According to r²SCAN+rVV10, YIn$_3$Te$_4$ (Pm$\bar{3}$m, no. 221) has a mean atomic volume of 30.7 Å^3/atom.

According to GGA-PBE, HfTaGe (I4/mmm, no. 139) has a volumetric mass density of 12.92 g/cm^3, a cohesive energy E$_c$ of 6.65 eV/atom and a N(E$_F$) of 0.42 per eV per atom.

At the GGA-PBE level, a (10$\bar{1}$0) slab of L1₁-ordered PtCu (5.5 Å thick) shows a mean nearest-neighbor separation of 2.590 Å, a distance between the top and bottom atomic planes of the slab of 4.582 Å and a minimum atomic pair distance r$_{min}$ of 2.554 Å.

At the HSE06 hybrid DFT level, KCaI$_3$ (R$\bar{3}$, no. 148) shows a calculated smallest direct gap of 5.30 eV and a calculated band gap with SOC of 4.94 eV.

At the r2SCAN meta-GGA level, Cs$_2$CuS$_2$ (I4/mmm, no. 139) (remark: the magnetic order is undecided) shows a total magnetic moment per atom of 0.20 μ_B/atom.

At the DFT-LDA level, Hf$_2$ZrCN$_2$ (C2/m, no. 12) (C2/m-type ordering) shows a calculated band gap of 0.00 eV.

At the r²SCAN+rVV10 level, ZrCl4 (Pca21) shows a volumetric mass density of 2.85 g/cm^3, a formation energy with respect to competing phases of -430 meV/atom and a cohesive energy E$_c$ of 4.41 eV/atom. As measured, ZrCl4 (P2/c) has a density of 2.8 g/cm³ (specific gravity) and a cohesive energy of 4.28 eV per atom (heats of formation).

At the PBE0 level, Al$_2$VO$_4$(PO$_4$) (C2, no. 5) shows a mean atomic volume of 17.7 Å^3/atom.

According to r2SCAN meta-GGA, LiYPt$_2$ (Fm$\bar{3}$m, no. 225) has a volumetric mass density of 11.29 g/cm^3, a cohesive energy E$_c$ of 5.20 eV/atom and a N(E$_F$) of 0.27 per eV per atom.

According to r2SCAN meta-GGA, PbCd(CO$_3$)$_2$ (R$\bar{3}$, no. 148) has a calculated band gap of 3.90 eV.

According to r2SCAN meta-GGA, PbSbO2Cl (Cmcm) has a total magnetic moment per atom of 0.00 μ_B/atom.

According to r²SCAN+U, monoclinic NaMnO$_2$ has a calculated band gap after complete Na removal of 2.24 eV.

At the HSE06 hybrid DFT level, Sr$_2$LaN$_2$Cl (P$\bar{3}$m1, no. 164) shows a calculated band gap of 2.02 eV.

At the GGA-PBE level, La$_5$Mg$_3$ (Cmmm, no. 65) shows a mean atomic volume of 32.8 Å^3/atom.

According to r²SCAN+D4, AgGeTeI (Pmn2$_1$, no. 31) has a mean atomic volume of 31.0 Å^3/atom.

According to r²SCAN+rVV10, CuZnAsSe$_4$ (I$\bar{4}$, no. 82) has a volumetric mass density of 5.45 g/cm^3 and a cohesive energy E$_c$ of 3.10 eV/atom.

At the r2SCAN meta-GGA level, La$_3$Ge$_2$Cl (Immm, no. 71) shows a volumetric mass density of 5.55 g/cm^3, a formation energy with respect to competing phases of -15 meV/atom and a N(E$_F$) of 0.18 per eV per atom.

At the r2SCAN meta-GGA level, KFeNiAs2 (I-4m2) shows a maximum local magnetic moment of 2.56 μ_B, a μ$_{0M}$ of 0.00 T, a spin polarization ratio at the Fermi energy (absolute value) of 0.0 % and a min(E$_{non}$-FM) − E$_{FM}$ of -134 meV per magnetic atom.

According to GGA-PBEsol, hcp Sn (P6$_3$/mmc, no. 194) has a frequency of the lowest Γ-point optical mode (negative values denote imaginary frequencies) of 36.29 cm-1.

According to GGA-PBE, rock-salt RbBr (Fm-3m) (at 4.5 GPa) (remark: doubtful) has a mean coefficient of linear thermal expansion at room temperature of 13.96 10⁻⁶/K and a thermodynamic Grüneisen parameter γ$_{th}$ at room temperature of 1.136. As measured, RbBr (NaCl structure, Fm-3m) at ambient pressure has a Grüneisen parameter of 1.43 (298 K, thermal expansion data). As measured, RbBr (NaCl type, Fm-3m) at ambient pressure has a linear thermal expansion coefficient of 38 10⁻⁶/K.

According to r²SCAN+D3(BJ), rock-salt CaTe (Fm$\bar{3}$m, no. 225) (6 GPa) has a calculated direct band gap of 2.822 eV.

According to WC, B3 ZnO (under biaxial strain of -2% in the (001) plane) has a m$_h$* (harmonic average over directions) of 0.326 mₑ, an E$_{strained}$ − E$_{unstrained}$ of 3.095 meV/atom and a ⟨σ$_∥$⟩ (tension positive) of -2.126 GPa. Experiment gives unstrained ZnO (wurtzite, P63mc) a hole mass of 0.59 m_e.

At the GGA-PBEsol level, hcp Cd (P6$_3$/mmc, no. 194) (uniaxial [0001] strain of +0.8%) shows a ⟨ε$_⊥$⟩ of -0.078 %.

At the DFT-LDA level, HfCl2 (Fm-3m) shows a mean atomic volume of 18.7 Å^3/atom.